Calculated properties

r2SCAN gives Sc₁₂Ni₆Ge in Im3̄, no. 204 a volume of the conventional unit cell of 715.2 Å³ and a number of atoms in the cell of 38. PBEsol gives KCo₂P₂ in I4/mmm, no. 139 a volume of the conventional unit cell of 170.6 Å³ and a number of atoms in the cell of 10. r2SCAN predicts that YZrRu₂ in P4/mmm, no. 123 has a volume of the conventional unit cell (Z = 1) of 73.60 Å³. AM05 gives LaInO₃ in P6₃/mmc, no. 194 a volume of the conventional unit cell (10 atoms) of 155.4 Å³ and a volume per atom of 15.54 Å³. r2SCAN gives Rb₂ZnZrSeS₃ in Cm, no. 8 a volume of the conventional unit cell (Z = 2) of 411.8 Å³. PBE gives Mn₃Pd₄NiGe₂ in R3̄m, no. 166 a volume of the conventional unit cell (hexagonal axes, Z = 6) of 874.2 Å³. SevenNet-l3i5 (machine-learned potential) predicts that AgCu₃Al₃ in R3m, no. 160 has a volume of the conventional unit cell (hexagonal axes) of 300.8 Å³, a number of atoms in the cell of 21 and a volume per atom of 14.32 Å³. r2SCAN predicts that Pt₂AuZn₆ in C2/m, no. 12 has a volume of the conventional unit cell of 259.5 Å³, a number of formula units Z of 2 and a volume per atom of 14.42 Å³. HSE06 gives Li₂ZnSn in F4̄3m, no. 216 a volume of the conventional unit cell (16 atoms) of 271.0 Å³ and a volume per atom of 16.94 Å³. r2SCAN+rVV10 gives AgBi₂F₁₂ in P1̄, no. 2 a volume of the conventional unit cell of 213.6 Å³ and a number of atoms in the cell of 15. r2SCAN gives K₂CuTaSe₄ in Fddd, no. 70 a volume of the conventional unit cell of 1891 Å³, a number of atoms in the cell of 64 and a volume per atom of 29.55 Å³. HSE06 predicts that scheelite-type EuNbO₄ has a volume of the conventional unit cell of 308.2 Å³ and a number of atoms in the cell of 24. r2SCAN gives Ta₃Sb in Pm3̄n, no. 223 a volume of the conventional unit cell of 146.3 Å³ and a number of atoms in the cell of 8. r2SCAN gives ZnAlSbTe in Pmn2₁, no. 31 a volume of the conventional unit cell (Z = 2) of 232.2 Å³. r2SCANh gives Ag2ScGaSSe3 in P1 a volume of the conventional unit cell of 202.5 Å³, a number of atoms in the cell of 8 and a volume per atom of 25.31 Å³. r2SCAN predicts that IrPt in Pm-3m has a volume of the conventional unit cell of 30.11 Å³ and a number of formula units Z of 1.